{"compound": "m-hafnium dioxide", "system": "H_i-Mg_Hf associate", "method": "HSE06", "binding energy (positive if bound) for Fermi level in the middle of the gap [eV]": 1.08, "binding energy (positive if bound) for Fermi level at the conduction band minimum [eV]": -0.25, "binding energy (positive if bound) for neutral defects [eV]": 4.58}